Computed values

r2SCAN+rVV10 gives GaGeS (space group R-3m) an energy above hull of 50 meV/atom, a cohesive energy of 3.86 eV/atom and a density of 4.36 g/cm³.
r²SCAN predicts that Sc4MgAgGa2 (space group R-3m) has a states at the Fermi level of 0.73 per eV per atom.
r2SCAN+rVV10 gives TlPrTe2 (space group R-3m) an electrons per atom (filled shells, Te 5p) of 4.5 and a band centre from the valence band top (filled shells, Te 5p) of -2.46 eV.
r²SCAN gives Hf2CuGe2 (space group C2/m) a reflectance (450 nm) of 46 %, a reflectance (550 nm) of 49 %, a reflectance (633 nm) of 48 % and a reflectance (650 nm) of 49 %.
r2SCAN+rVV10 predicts that C14H18N4O2 (space group P-1) has a theoretical least direct gap of 3.90 eV.
r²SCAN gives Ca5Ta4O15 (space group P-3m1) a nearest neighbours (Ta–O) of 1.87 Å and a nearest neighbours (Ca–O) of 2.32 Å.
HSE predicts that AlTeBr (space group P2_1/c) has a theoretical band gap of 3.62 eV.
r²SCAN gives YPd2Zn (space group P6_3/mmc) a volume of 18.5 Å³/atom.
r²SCAN predicts that Cu2ZnInSe4 (space group I-42m) has a quadrupole coupling size (Zn) of 2.05 MHz, a highest NQR line (Zn) of 0.616 MHz, a field gradient Vzz (In) of 0.07 ×10²¹ V/m², a field gradient's asymmetry (In) of 0.00, a quadrupole coupling size (In) of 1.37 MHz and a highest NQR line (In) of 0.228 MHz.
HSE gives ScFeGa5 (space group P4/mmm) (remark: without LO-TO splitting) a top optical phonon of 300 cm-1.
r²SCAN gives BaMgZn4 (space group P6/mmm) an energy of formation of -0.25 eV/atom.
r2SCAN+U gives Cu2(AsO4)Cl (space group P2_1/m) an energy above hull of 32 meV/atom and a density of 4.47 g/cm³.
r²SCAN predicts that Y2PtAg3 (space group Pmm2) has a density of 8.89 g/cm³.
PET-OMat-S (machine-learned potential) gives Cd3Cu3S2Se4 (space group P-3m1) a lowest optical phonon at the zone centre (negative if imaginary) of -74.84 cm⁻¹.
r²SCAN gives Fe2CuGe2 (space group Pmma) an interband ε2 (3 eV) of 17 and an interband ε2 (5 eV) of 9.2.
r2SCAN+rVV10 gives tungsten carbide (10-10) grown on holmium(10-10) a work of separation of 3.88 J/m², a shortest distance across of 2.43 Å and a contact potential of 1.90 eV.